{"compound": "intermetallic Ti2AgAl3", "space_group": "R-3m, rhombohedral", "method": "r²SCAN", "conventional cell volume (hexagonal axes, Z = 3) [Å³]": 292.4, "volume per atom [Å³]": 16.24}
{"compound": "KTlC2O6", "space_group": "R-3, rhombohedral", "method": "r²SCAN", "conventional cell volume (hexagonal axes, 30 atoms) [Å³]": 416.8, "volume per atom [Å³]": 13.89}
{"compound": "SbCuS2", "space_group": "P3m1, trigonal", "method": "PBEsol", "conventional cell volume (4 atoms) [Å³]": 79.98}
{"compound": "SrRhO3", "space_group": "Pm-3m", "method": "r²SCAN", "conventional cell volume (5 atoms) [Å³]": 61.30, "volume per atom [Å³]": 12.26}
{"compound": "hafnium palladium bismuth antimonide (Hf3Pd3BiSb2)", "space_group": "P-62m, hexagonal", "method": "PET-OMat-S (machine-learned potential)", "conventional cell volume (9 atoms) [Å³]": 183.3}
{"compound": "lanthanum yttrium gallium oxide (LaYGa2O6)", "space_group": "I-42m, tetragonal", "method": "PBEsol", "conventional cell volume [Å³]": 225.1, "number of formula units Z": 2}
{"compound": "FeTiO3", "space_group": "Cmcm", "method": "r2SCAN+U", "conventional cell volume [Å³]": 197.4, "number of atoms in the cell": 20}
{"compound": "Zr2Te3", "space_group": "R-3", "method": "r2SCAN+rVV10", "conventional cell volume (hexagonal axes) [Å³]": 850.5, "number of formula units Z": 6}
{"compound": "In5Ga3Se7S", "space_group": "P3m1, trigonal", "method": "MACE-MPA-0+D3(BJ) (machine-learned potential)", "conventional cell volume [Å³]": 445.4, "number of formula units Z": 1}
{"compound": "lithium dysprosium sulfide (Li6Dy4S9)", "space_group": "P3m1, trigonal", "method": "r²SCAN", "conventional cell volume [Å³]": 378.3, "number of formula units Z": 1}
{"compound": "double perovskite Mn2CrSbO6", "method": "r2SCAN+U", "conventional cell volume (Z = 2) [Å³]": 212.8}
{"compound": "intermetallic HfPtZn", "space_group": "Cmcm, orthorhombic", "method": "vdW-DF2", "conventional cell volume (12 atoms) [Å³]": 221.8}
{"compound": "Y4GaPS2", "space_group": "P2/m, monoclinic", "method": "r2SCAN-L", "conventional cell volume (8 atoms) [Å³]": 181.0, "volume per atom [Å³]": 22.62}
{"compound": "rubidium sodium yttrium telluride (RbNaY2Te4)", "space_group": "R-3m, rhombohedral", "method": "r²SCAN", "conventional cell volume (hexagonal axes, 24 atoms) [Å³]": 831.1, "volume per atom [Å³]": 34.63}
{"compound": "La2Ce2O7", "space_group": "Fd-3m", "method": "HSE06", "conventional cell volume (Z = 8) [Å³]": 1384}
{"compound": "Zn4SbP3Cl4", "space_group": "Cm, monoclinic", "method": "r2SCAN+D3(BJ)", "conventional cell volume (24 atoms) [Å³]": 551.2, "volume per atom [Å³]": 22.97}